DFT results

| Formula | Space group | Method | Remark | Total spin moment [μB per formula unit] |
|---|---|---|---|---|
| GdAgAl3 | I4mm | PW91 | other calculations of this phase find no net moment | 7.03 |